* triclinic Ga12Al9Ge2P19 (#1), short dopant–dopant distance: GGA-PBEsol (remark: doubtful) interaction energy of the pair (negative for attraction) -0.016 eV
* monoclinic Cu4Zn2Sn2CSe7 (#8), pair in the far arrangement: r2SCAN+D3(BJ) (remark: doubtful) interaction energy of the pair (negative for attraction) -0.103 eV
* Sr2TaNb4CO8 (Fmm2), middle pair: MACE-MPA-0 (machine-learned potential) interaction energy of the pair (negative for attraction) 0.196 eV